Calculated properties

amorphous Cu57Y43 by r²SCAN (remark: a learned potential made the glass) → vibrational entropy (300 K) 4.91 k_B per atom, vibrational zero-point energy 23.1 meV/atom
glassy Ge$_{26}$Se$_{57}$S$_{17}$ (at.%) by r2SCAN+rVV10 (remark: a learned potential made the glass) → vibrational entropy (300 K) 4.58 k_B per atom, vibrational zero-point energy 31.6 meV/atom
glassy TiO$_2$–Nb$_2$O$_5$ (83 mol% TiO$_2$, 17 mol% Nb$_2$O$_5$) by r2SCAN+rVV10 (remark: a learned potential made the glass) → vibrational entropy (300 K) 2.14 k_B per atom, vibrational zero-point energy 73.8 meV/atom
amorphous Si41B34Li25 oxide by r2SCAN+rVV10 (remark: a learned potential made the glass) → vibrational entropy (300 K) 1.67 k_B per atom, vibrational zero-point energy 108 meV/atom
amorphous C53H47 at 1.506 g/cm³ by r2SCAN+rVV10 (remark: a learned potential made the glass) → vibrational entropy (300 K) 0.767 k_B per atom, vibrational zero-point energy 230 meV/atom
glassy Ga$_{17}$As$_{50}$Te$_{33}$ (at.%) by r2SCAN+rVV10 (remark: a learned potential made the glass) → vibrational entropy (300 K) 5.02 k_B per atom, vibrational zero-point energy 24.9 meV/atom
amorphous In88Si6Sn6 oxide by r2SCAN+rVV10 (remark: a learned potential made the glass) → vibrational entropy (300 K) 2.62 k_B per atom, vibrational zero-point energy 63.4 meV/atom
glassy Ta$_2$O$_5$–TiO$_2$–Nb$_2$O$_5$ (66.4 mol% Ta$_2$O$_5$, 27.6 mol% TiO$_2$, 6 mol% Nb$_2$O$_5$) by r2SCAN+rVV10 (remark: a learned potential made the glass) → vibrational entropy (300 K) 2.38 k_B per atom, vibrational zero-point energy 72.1 meV/atom